Ba2 Ni1 O6 Tc1 (space group P6$_{3}$mc) was studied in r²SCAN+U, where its unit cell volume (Z = 2) equals 271.0 Å³. K3 Rb1 S2 (space group R3m) was studied in r2SCAN meta-GGA, where its unit cell volume (hexagonal axes) equals 637.4 Å³ and its number of formula units Z equals 3. Within DFT (PBE), CuAlOSe (space group R3m) is found to have a unit cell volume (hexagonal axes) of 189.0 Å³, a number of atoms in the cell of 12 and a volume per atom of 15.75 Å³. As2 In3 N1 (space group P3m1) was studied in r2SCAN meta-GGA, where its unit cell volume equals 143.4 Å³, its number of atoms in the cell equals 6 and its volume per atom equals 23.89 Å³. Hf1 Pt1 Si1 (space group F-43m) was studied in DFT-LDA, where its unit cell volume (Z = 4) equals 215.9 Å³. zinc-blende GaP (space group F-43m) was studied in r2SCAN meta-GGA, where its unit cell volume equals 162.0 Å³ and its number of formula units Z equals 4. MoF3 (space group C2/m) was studied in rVV10, where its unit cell volume (Z = 4) equals 192.8 Å³. Within DFT (PBE), Ga1 In1 N4 Y2 (space group I-4m2) is found to have a unit cell volume of 213.4 Å³ and a number of atoms in the cell of 16. Ruddlesden–Popper Sr$_{3}$Ti$_{2}$O$_{7}$ was studied in revTPSS, where its unit cell volume (24 atoms) equals 311.5 Å³. Within r²SCAN+rVV10, Fe1 Li2 O8 W2 (space group P-1) is found to have a unit cell volume of 134.8 Å³, a number of atoms in the cell of 13 and a volume per atom of 10.37 Å³. Within r²SCAN+D3(BJ)-ATM, Y2Ge2O7 (space group P21/m) is found to have a unit cell volume (Z = 2) of 299.1 Å³. Within DFT (PBEsol), Cd3 S2 Se2 Zn1 (space group Amm2) is found to have a unit cell volume of 339.4 Å³ and a number of formula units Z of 2. Within DFT (PBEsol), As1 Ba1 O6 V1 (space group P-31c) is found to have a unit cell volume of 248.2 Å³ and a number of formula units Z of 2. Within r2SCAN meta-GGA, GeSi3 (space group I-42d) is found to have a unit cell volume of 331.6 Å³ and a number of formula units Z of 4. As2 Au1 Ge1 (space group C2/m) was studied in BLYP, where its unit cell volume equals 184.2 Å³, its number of atoms in the cell equals 8 and its volume per atom equals 23.03 Å³. Within HISS+SOC, Al2 Ga1 In1 N1 Sb3 (space group Amm2) is found to have a unit cell volume (16 atoms) of 433.0 Å³. SrLaAg2P2 (space group P-3m1) was studied in SOGGA, where its unit cell volume (6 atoms) equals 131.2 Å³. Ca3Mn2O5 (space group Immm) was studied in r²SCAN+rVV10, where its unit cell volume (Z = 2) equals 244.9 Å³. Lu3RhNi2 (space group P4/mmm) was studied in vdW-DF2, where its unit cell volume equals 117.7 Å³ and its number of formula units Z equals 1. Within r2SCAN meta-GGA, Cu1 Pd2 Sr4 (space group Cm) is found to have a unit cell volume (28 atoms) of 885.1 Å³. Within r²SCAN+rVV10, In3 Rh2 (space group I4/mmm) is found to have a unit cell volume (Z = 2) of 176.0 Å³. N6 Sc5 Zr1 (space group C2/m) was studied in DFT (PBE), where its unit cell volume equals 278.6 Å³ and its number of formula units Z equals 2. Within r2SCAN meta-GGA, Co4 Nb1 Si4 V3 (space group P-43m) is found to have a unit cell volume (Z = 1) of 161.2 Å³. Within r²SCAN+rVV10, Li2 Rb1 Se4 V1 (space group I-42m) is found to have a unit cell volume (16 atoms) of 420.2 Å³. In3N2P (space group I-4m2) was studied in N12, where its unit cell volume (Z = 2) equals 218.6 Å³. Within HSE06 hybrid DFT, Ge1 Ir1 Ru1 (space group P-62m) is found to have a unit cell volume of 129.4 Å³ and a number of atoms in the cell of 9. Hg1 Li1 O4 V1 (space group I2$_{1}$2$_{1}$2$_{1}$) was studied in r2SCAN meta-GGA, where its unit cell volume equals 362.3 Å³ and its number of atoms in the cell equals 28. C2 Sc1 Ti1 (space group R-3m) was studied in DFT (PBEsol), where its unit cell volume (hexagonal axes, Z = 3) equals 132.4 Å³. rock-salt BaSe (space group Fm-3m) was studied in DFT (PBEsol), where its unit cell volume equals 283.0 Å³, its number of formula units Z equals 4 and its volume per atom equals 35.37 Å³. Cu1 Na1 Te1 (space group P4/nmm) was studied in DFT-LDA, where its unit cell volume equals 125.7 Å³ and its number of atoms in the cell equals 6. Within r2SCAN meta-GGA, Ni1 Sn3 Sr1 (space group I4mm) is found to have a unit cell volume of 245.3 Å³ and a number of formula units Z of 2. Within r²SCAN+rVV10, CsSmMgCl6 (space group P312) is found to have a unit cell volume (9 atoms) of 303.1 Å³.